MoTa5 in P4/mmm, no. 123 was studied in r2SCAN, where its volume of the unit cell equals 105.4 Å³ and its number of formula units Z equals 1.